Within HSE06, rhombohedral Li₃Co₄O₈ (space group R3̄m) is found to have a theoretical electronic band gap of 2.6 eV.